Calculations on amorphous SiO2/largely crystalline HfO2 with an oxide layer of 75% Sn and 25% C with DFT (r2SCAN) (remark: a learned potential made the glass) yield an increase in total thickness (Δd) of 3.026 Å and a ΔE per cation vs. crystalline oxide of 0.599 eV.